First-principles data

| Crystal | Space group | Functional | Result |
|---|---|---|---|
| PdAuSn8 | #21 | PET-OMAD-S (machine-learned potential) | conventional cell volume (20 atoms) 482.5 Å³; volume per atom 24.12 Å³ |
| Nd3Tl | #221 | LDA+U | conventional cell volume 112.0 Å³; number of atoms in the cell 4 |
| ZrGeO4 | #119 | MACE-MPA-0+D3(BJ) (machine-learned potential) | conventional cell volume 153.3 Å³; number of atoms in the cell 12 |
| Al3In2P2Sb3 | #44 | PET-OMat-S (machine-learned potential) | conventional cell volume 565.1 Å³; number of formula units Z 2 |
| TaNb3As2P2 | #8 | DFT-r2SCAN | conventional cell volume 267.0 Å³; number of formula units Z 2; volume per atom 16.69 Å³ |
| K2PdBr4 | I4/mmm | DFT-HSE06 | conventional cell volume (14 atoms) 496.4 Å³ |
| hexagonal WO3 | #191 | AM05 | conventional cell volume (Z = 3) 181.0 Å³ |
| RbCo2P2 | I4/mmm | BLYP | conventional cell volume (Z = 2) 201.0 Å³ |